First-principles data

zinc indium vanadium fluoride ZnInVF<sub>6</sub> (space group C2, No. 5) by r2SCAN+U -> vibrational Helmholtz energy A<sub>vib</sub> at 50 K 43 meV/atom, vibrational Helmholtz energy A<sub>vib</sub> at 100 K 39 meV/atom, vibrational Helmholtz energy A<sub>vib</sub> at 200 K 21 meV/atom, vibrational Helmholtz energy A<sub>vib</sub> at 298 K -7 meV/atom, vibrational Helmholtz energy A<sub>vib</sub> at 600 K -131 meV/atom, vibrational Helmholtz energy A<sub>vib</sub> at 1000 K -353 meV/atom
neodymium vanadium oxide NdVO<sub>3</sub> (space group P-1, No. 2) by r2SCAN+U -> vibrational Helmholtz energy A<sub>vib</sub> at 50 K 63 meV/atom, vibrational Helmholtz energy A<sub>vib</sub> at 100 K 61 meV/atom, vibrational Helmholtz energy A<sub>vib</sub> at 200 K 52 meV/atom, vibrational Helmholtz energy A<sub>vib</sub> at 298 K 36 meV/atom, vibrational Helmholtz energy A<sub>vib</sub> at 600 K -52 meV/atom, vibrational Helmholtz energy A<sub>vib</sub> at 1000 K -224 meV/atom
LaBS3 (space group Pna21) by r2SCAN meta-GGA -> vibrational Helmholtz energy A<sub>vib</sub> at 50 K 54 meV/atom, vibrational Helmholtz energy A<sub>vib</sub> at 100 K 51 meV/atom, vibrational Helmholtz energy A<sub>vib</sub> at 200 K 36 meV/atom, vibrational Helmholtz energy A<sub>vib</sub> at 298 K 13 meV/atom, vibrational Helmholtz energy A<sub>vib</sub> at 600 K -98 meV/atom, vibrational Helmholtz energy A<sub>vib</sub> at 1000 K -301 meV/atom
barium manganese hafnium oxide Ba<sub>2</sub>MnHfO<sub>6</sub> (space group Fm-3m, No. 225) by r2SCAN+U -> vibrational Helmholtz energy A<sub>vib</sub> at 50 K 58 meV/atom, vibrational Helmholtz energy A<sub>vib</sub> at 100 K 56 meV/atom, vibrational Helmholtz energy A<sub>vib</sub> at 200 K 46 meV/atom, vibrational Helmholtz energy A<sub>vib</sub> at 298 K 28 meV/atom, vibrational Helmholtz energy A<sub>vib</sub> at 600 K -66 meV/atom, vibrational Helmholtz energy A<sub>vib</sub> at 1000 K -247 meV/atom
Cd(CH4N2S)2(SCN)2 (space group P-1) by r2SCAN+rVV10 -> vibrational Helmholtz energy A<sub>vib</sub> at 50 K 174 meV/atom, vibrational Helmholtz energy A<sub>vib</sub> at 100 K 172 meV/atom, vibrational Helmholtz energy A<sub>vib</sub> at 200 K 162 meV/atom, vibrational Helmholtz energy A<sub>vib</sub> at 298 K 147 meV/atom, vibrational Helmholtz energy A<sub>vib</sub> at 600 K 76 meV/atom, vibrational Helmholtz energy A<sub>vib</sub> at 1000 K -61 meV/atom
Ba<sub>3</sub>Cu<sub>2</sub>O<sub>4</sub>F<sub>2</sub> (space group I4/mmm, No. 139) by r2SCAN meta-GGA -> vibrational Helmholtz energy A<sub>vib</sub> at 50 K 41 meV/atom, vibrational Helmholtz energy A<sub>vib</sub> at 100 K 38 meV/atom, vibrational Helmholtz energy A<sub>vib</sub> at 200 K 23 meV/atom, vibrational Helmholtz energy A<sub>vib</sub> at 600 K -119 meV/atom, vibrational Helmholtz energy A<sub>vib</sub> at 1000 K -333 meV/atom
silver copper sulfide Ag<sub>3</sub>CuS<sub>2</sub> (space group I4<sub>1</sub>/a, No. 88) by r2SCAN meta-GGA -> vibrational Helmholtz energy A<sub>vib</sub> at 50 K 23 meV/atom, vibrational Helmholtz energy A<sub>vib</sub> at 100 K 14 meV/atom, vibrational Helmholtz energy A<sub>vib</sub> at 200 K -17 meV/atom, vibrational Helmholtz energy A<sub>vib</sub> at 298 K -59 meV/atom, vibrational Helmholtz energy A<sub>vib</sub> at 600 K -230 meV/atom, vibrational Helmholtz energy A<sub>vib</sub> at 1000 K -516 meV/atom
WSb<sub>2</sub>O<sub>6</sub> (space group P2<sub>1</sub>, No. 4) by r2SCAN meta-GGA -> vibrational Helmholtz energy A<sub>vib</sub> at 50 K 64 meV/atom, vibrational Helmholtz energy A<sub>vib</sub> at 100 K 62 meV/atom, vibrational Helmholtz energy A<sub>vib</sub> at 200 K 51 meV/atom, vibrational Helmholtz energy A<sub>vib</sub> at 298 K 32 meV/atom, vibrational Helmholtz energy A<sub>vib</sub> at 600 K -63 meV/atom, vibrational Helmholtz energy A<sub>vib</sub> at 1000 K -244 meV/atom
Ba<sub>3</sub>SiS<sub>5</sub> (space group I4/mcm, No. 140) by r2SCAN+rVV10 -> vibrational Helmholtz energy A<sub>vib</sub> at 50 K 35 meV/atom, vibrational Helmholtz energy A<sub>vib</sub> at 100 K 30 meV/atom, vibrational Helmholtz energy A<sub>vib</sub> at 200 K 9 meV/atom, vibrational Helmholtz energy A<sub>vib</sub> at 298 K -22 meV/atom, vibrational Helmholtz energy A<sub>vib</sub> at 600 K -160 meV/atom, vibrational Helmholtz energy A<sub>vib</sub> at 1000 K -401 meV/atom
sodium calcium bromide Na<sub>5</sub>CaBr<sub>7</sub> (space group Cmcm, No. 63) by r2SCAN+rVV10 -> vibrational Helmholtz energy A<sub>vib</sub> at 50 K 21 meV/atom, vibrational Helmholtz energy A<sub>vib</sub> at 100 K 15 meV/atom, vibrational Helmholtz energy A<sub>vib</sub> at 200 K -12 meV/atom, vibrational Helmholtz energy A<sub>vib</sub> at 298 K -50 meV/atom, vibrational Helmholtz energy A<sub>vib</sub> at 600 K -211 meV/atom, vibrational Helmholtz energy A<sub>vib</sub> at 1000 K -485 meV/atom
ScP2S6 (space group R3) by r2SCAN+rVV10 -> vibrational Helmholtz energy A<sub>vib</sub> at 50 K 47 meV/atom, vibrational Helmholtz energy A<sub>vib</sub> at 100 K 44 meV/atom, vibrational Helmholtz energy A<sub>vib</sub> at 200 K 30 meV/atom, vibrational Helmholtz energy A<sub>vib</sub> at 298 K 6 meV/atom, vibrational Helmholtz energy A<sub>vib</sub> at 600 K -106 meV/atom, vibrational Helmholtz energy A<sub>vib</sub> at 1000 K -313 meV/atom
CuHPO<sub>4</sub> (space group R-3, No. 148) by r2SCAN meta-GGA -> vibrational Helmholtz energy A<sub>vib</sub> at 50 K 120 meV/atom, vibrational Helmholtz energy A<sub>vib</sub> at 100 K 119 meV/atom, vibrational Helmholtz energy A<sub>vib</sub> at 200 K 112 meV/atom, vibrational Helmholtz energy A<sub>vib</sub> at 298 K 99 meV/atom, vibrational Helmholtz energy A<sub>vib</sub> at 600 K 32 meV/atom, vibrational Helmholtz energy A<sub>vib</sub> at 1000 K -107 meV/atom
Ba₃ZnIrO₆ (space group C2/c) by r2SCAN meta-GGA -> vibrational Helmholtz energy A<sub>vib</sub> at 50 K 47 meV/atom, vibrational Helmholtz energy A<sub>vib</sub> at 100 K 44 meV/atom, vibrational Helmholtz energy A<sub>vib</sub> at 200 K 29 meV/atom, vibrational Helmholtz energy A<sub>vib</sub> at 298 K 5 meV/atom, vibrational Helmholtz energy A<sub>vib</sub> at 600 K -108 meV/atom, vibrational Helmholtz energy A<sub>vib</sub> at 1000 K -315 meV/atom
silver copper iodide Ag<sub>3</sub>CuI<sub>4</sub> (space group I-42m, No. 121) by r2SCAN+rVV10 -> vibrational Helmholtz energy A<sub>vib</sub> at 50 K 12 meV/atom, vibrational Helmholtz energy A<sub>vib</sub> at 100 K 1 meV/atom, vibrational Helmholtz energy A<sub>vib</sub> at 200 K -37 meV/atom, vibrational Helmholtz energy A<sub>vib</sub> at 298 K -87 meV/atom, vibrational Helmholtz energy A<sub>vib</sub> at 600 K -284 meV/atom, vibrational Helmholtz energy A<sub>vib</sub> at 1000 K -605 meV/atom
HIO3 (space group P212121) by r2SCAN+rVV10 -> vibrational Helmholtz energy A<sub>vib</sub> at 50 K 111 meV/atom, vibrational Helmholtz energy A<sub>vib</sub> at 100 K 109 meV/atom, vibrational Helmholtz energy A<sub>vib</sub> at 200 K 99 meV/atom, vibrational Helmholtz energy A<sub>vib</sub> at 298 K 83 meV/atom, vibrational Helmholtz energy A<sub>vib</sub> at 1000 K -157 meV/atom
hafnium cobalt phosphide Hf<sub>4</sub>CoP (space group P4/mcc, No. 124) by r2SCAN meta-GGA -> vibrational Helmholtz energy A<sub>vib</sub> at 50 K 27 meV/atom, vibrational Helmholtz energy A<sub>vib</sub> at 100 K 22 meV/atom, vibrational Helmholtz energy A<sub>vib</sub> at 200 K 0.0 meV/atom, vibrational Helmholtz energy A<sub>vib</sub> at 298 K -33 meV/atom, vibrational Helmholtz energy A<sub>vib</sub> at 600 K -178 meV/atom, vibrational Helmholtz energy A<sub>vib</sub> at 1000 K -430 meV/atom